When the Au3GeSb(010) surface (#2) (18.7 Å film) is calculated with HSE (remark: doubtful), the electronic density of states near the Fermi level (within about 0.2 eV) is 0.315 states/eV per atom.
When the (100) surface of Sr2Ca2Mg (I4/mmm) (8.3 Å film) is calculated with GGA-PBEsol, the electronic density of states near the Fermi level (within about 0.2 eV) is 1.460 states/eV per atom.